Computed values

Task: estimate the r2SCAN+rVV10 result for Bi7Te10I (P3m1).
Answer: unit cell volume (18 atoms) 641.0 Å³

Task: estimate the PET-MAD-S 1.6 (machine-learned potential) result for rhombohedral CdZnGa4O8 (R3m, rhombohedral).
Answer: unit cell volume (hexagonal axes) 458.8 Å³ and number of atoms in the cell 42

Q: What does DFT (PBEsol) give for SiO2 (P6222)?
A: The unit cell volume (9 atoms) is 124.5 Å³.

Task: estimate the DFT (r2SCAN) result for monoclinic RbCmW2O8 (C2/c, monoclinic).
Answer: unit cell volume (48 atoms) 667.7 Å³ and volume per atom 13.91 Å³